Computed values

When tetragonal MgPt6Sn [P4/mmm] is calculated with r2SCAN, the real part of the relative permittivity at 633 nm is 3.8 and the ε″(633 nm) is 34.

When trigonal Sr3YFe2O9 [P-3m1] is calculated with r²SCAN+U, the real part of the relative permittivity at 633 nm is 2.8 and the ε″(633 nm) is 3.0.

We ran r2SCAN on Fe4NiGe2 [R-3m] and found that its real part of the relative permittivity at 633 nm is -1.7 and its ε″(633 nm) is 17.

We ran r2SCAN on orthorhombic Mg3AgZn2 [Cmmm] and found that its real part of the relative permittivity at 633 nm is -31 and its ε″(633 nm) is 14.